First-principles data

tetragonal Ti3RuCN3 (space group P4mm) by optB88-vdW => unit cell volume 78.83 Å³, number of formula units Z 1
tetragonal W9PbAs2 (space group P4/mmm) by DFT (r2SCAN) => volume of the conventional unit cell 206.0 Å³, number of atoms in the cell 12
trigonal AlSiS3 (space group P-31m) by Hartree-Fock => volume of the unit cell 200.4 Å³, number of atoms in the cell 10, volume per atom 20.04 Å³
CeIrAl4Si2 (space group P4/mmm) by rVV10 => unit cell volume (Z = 1) 145.8 Å³, volume per atom 18.22 Å³
tetragonal LaOs2Al2B (space group P4/mmm) by DFT (r2SCAN) => cell volume 101.2 Å³, number of atoms in the cell 6
Ag2ZnO4 (space group I41/a) by DFT (r2SCAN) => cell volume V (Z = 4) 323.7 Å³, volume per atom 11.56 Å³
trigonal VSn3S2Se6 (space group P3m1) by r2SCAN+rVV10 => unit cell volume (12 atoms) 290.5 Å³
Pt5GaAs (space group P4/mmm) by rVV10 => volume of the conventional unit cell (7 atoms) 117.6 Å³, volume per atom 16.80 Å³
orthorhombic HfVNi4 (space group Pmmn) by PET-OMat-S (machine-learned potential) => volume of the unit cell (12 atoms) 154.3 Å³
orthorhombic In5Sn (space group Cmmm) by DFT (r2SCAN) => unit cell volume 317.8 Å³, number of atoms in the cell 12
monoclinic CsAgCdO2 (space group C2/m) by MACE-MPA-0 (machine-learned potential) => unit cell volume 443.7 Å³, number of formula units Z 4, volume per atom 22.19 Å³
monoclinic Pt2IrAg (space group C2/m) by PW91 => unit cell volume (Z = 2) 126.3 Å³
triclinic Sb2Te2SeS (space group P-1) by vdW-DF3-opt2 => unit cell volume (12 atoms) 353.9 Å³
rhombohedral Ba2SrIn3Sn3H3 (space group R3) by PET-OMat-S (machine-learned potential) => unit cell volume (hexagonal axes) 953.4 Å³, number of formula units Z 3
trigonal Mg2Al2Se5 (space group P-3m1) by DFT (LDA) => unit cell volume (9 atoms) 204.0 Å³, volume per atom 22.67 Å³
Sr3CaMn2O5S2 (space group I-4m2) by DFT (r2SCAN) => cell volume V 430.3 Å³, number of atoms in the cell 26, volume per atom 16.55 Å³
rhombohedral HfMoC2 (space group R-3m) by DFT (r2SCAN) => unit cell volume (hexagonal axes) 135.2 Å³, number of atoms in the cell 12
rutile tin dioxide by PET-OMat-S (machine-learned potential) => cell volume V 75.77 Å³, number of formula units Z 2
tetragonal Mg5Zn2NiO8 (space group P4/mmm) by r2SCAN+U => unit cell volume 150.2 Å³, number of atoms in the cell 16, volume per atom 9.390 Å³
ZnHOF (space group Cm) by DFT (r2SCAN) => conventional cell volume (8 atoms) 80.82 Å³
Tl2SrNpS4 (space group P2/m) by r2SCAN+rVV10 => unit-cell volume (8 atoms) 220.4 Å³
orthorhombic Ni5CoPd3Pt (space group Pmm2) by DFT (PBEsol) => conventional cell volume 122.6 Å³, number of formula units Z 1
tetragonal copper(I) sulfide by DFT (PBEsol) => conventional cell volume 169.2 Å³, number of atoms in the cell 12
tetragonal La2ScFeO6 (space group P4/mmm) by DFT (LDA) => unit cell volume 116.5 Å³, number of formula units Z 1, volume per atom 11.65 Å³
CdPSe3 (space group R-3) by PET-OMat-S+D3(BJ) (machine-learned potential) => conventional cell volume (hexagonal axes) 730.5 Å³, number of formula units Z 6
orthorhombic Li4Th3Si4 (space group Immm) by DFT (r2SCAN) => volume of the conventional unit cell (22 atoms) 432.1 Å³
Mo2N (space group P-31m) by MACE-MPA-0 (machine-learned potential) => cell volume V 111.6 Å³, number of atoms in the cell 9
Hf5Ir3 (space group P63/mcm) by DFT (r2SCAN) => conventional cell volume (16 atoms) 300.5 Å³, volume per atom 18.78 Å³
monoclinic CsCoCl4 (space group P21/c) by r2SCAN+U => cell volume (Z = 2) 343.7 Å³, volume per atom 28.64 Å³
monoclinic Rb2TeBr3ClI2 (space group Cm) by DFT (r2SCAN) => volume of the unit cell 690.8 Å³, number of atoms in the cell 18, volume per atom 38.38 Å³
tetragonal NaCaN (space group P4/mmm) by DFT (r2SCAN) => conventional cell volume 58.74 Å³, number of atoms in the cell 3
monoclinic Zr3TiP2S4 (space group Pm) by r2SCAN+D3(BJ) => unit cell volume 200.3 Å³, number of atoms in the cell 10, volume per atom 20.03 Å³